DFT results

| Formula | Space group | Case | Method | Remark | Result |
|---|---|---|---|---|---|
| CuLaPdZn | R3m | -3.6% equibiaxial strain in (11-20), other strain components zero | mBEEF | - | density of states within about 0.2 eV of the Fermi energy 0.519 states/eV per atom; average Fermi velocity 5.343 10⁵ m/s |
| AcLaO3(01-11) surface | P3m1 | - | r2SCAN+rVV10 | - | surface energy σ 0.91 J/m² |
| Li2Ba3V2O7Cl4 | C2/m | - | r2SCAN + SOC | - | valence-band spin-splitting energy 0.00 meV; VB spin-splitting coefficient α 0.00 eV Å; SOC-induced conduction-band spin splitting 0.00 meV; spin-splitting strength α in the conduction band 0.00 eV Å |
| rhombohedral barium titanate | R3m | [11-20] axis strained uniaxially by +1.5% | r²SCAN | - | strain energy 1.040 meV atom⁻¹; uniaxial stress (+ tensile, − compressive) 2.158 GPa |
| Mo4Si3V | I4/mcm | - | r²SCAN | - | density ρ 7.76 g cm⁻³; energy relative to the most stable decomposition products -25 meV atom⁻¹; cohesive energy (E_coh) 5.63 eV per atom; density of states at the Fermi level 0.54 per eV per atom |
| Ti3MoGa2C2 | P3m1 | - | r²SCAN | - | shear modulus μ 124 GPa; E 298 GPa; Poisson's ratio 0.20; density ρ 6.24 g cm⁻³; bulk modulus 166 GPa; A_U 0.02 |
| BaF7P | P-1 | - | r²SCAN | - | average volume per atom 13.4 Å³ per atom |
| Zn3BeS4 | R3m | - | Boltzmann equation in r2SCAN | - | ratio of maximum to minimum directional lattice thermal conductivity at room temperature from the Boltzmann transport equation with the r2SCAN functional 1.14; r2SCAN BTE phonon thermal conductivity κ_ph in the direction of poorest heat conduction at room temperature 16.86 W m-1 K-1; r2SCAN average phonon linewidth-to-frequency ratio at room temperature 1.2 %; directionally averaged lattice thermal conductivity κ_L at room temperature from the r2SCAN phonon BTE 18.48 W m-1 K-1 |
| C4H8N2O6U | C2/c | - | r2SCAN+rVV10 | - | nitrogen 2p occupation number per atom 3.3; occupied N 2p band centre relative to the VBM -6.46 eV; hydrogen 1s occupation number per atom 0.6; occupied H 1s band centre relative to the VBM -5.54 eV; uranium 6d occupation number per atom 1.7; occupied U 6d band centre relative to the VBM -4.11 eV |
| CuAu(101)/SiO2(100) (rutile structure) interface | - | - | r2SCAN+rVV10 | this method failed a lab check: a work of adhesion's change between two substrates | work of interfacial separation per unit area 0.37 J/m²; work of adhesion (capped at twice the metal surface energy) 0.37 J/m²; contact angle θ 137 degrees |
| LuSe4Ta | P2/c | - | rev-vdW-DF2 | - | formation enthalpy -1.04 eV per atom |
| NbO2 | I41/a | neutral O vacancy, site 16f at 0.11 0.39 0.49, O-rich | r²SCAN | - | formation energy 6.20 eV |
| Cu3Si | P63/mmc | - | r²SCAN | - | B_0 165 GPa |
| RbBaCrCl6 | P-31c | - | r2SCAN+U+rVV10 | - | absolute difference between majority- and minority-spin VBM energies 0.06 eV; spin splitting between the conduction band edges 1.33 eV |
| Cs2Li2O4Rh | Immm | - | r²SCAN | - | conduction-band effective mass 16.00 m_e |
| AuO6Sc3 | P-1 | neutral vacancy on the oxygen sublattice (next to 4 Sc), 30-atom host supercell | HSE | - | mean outward relaxation of the nearest neighbours around the defect 0.255 Å; maximum atomic displacement in the host lattice 0.946 Å |